{"compound": "orthorhombic barium orthosilicate (100) surface", "space_group": "Pnma", "system": "Ba-terminated, with 3 O, Si and BaO beneath", "method": "r2SCAN", "specific surface energy [J/m²]": 0.9}
{"compound": "SrZnGe (112̄3) surface", "space_group": "P6̄m2", "method": "r2SCAN", "specific surface energy [J/m²]": 0.9}